First-principles data

With r2SCAN, under hydrostatic pressure, we obtain for low-temperature Mn₄Al₁₁ a bulk modulus under hydrostatic pressure of 92.4 GPa.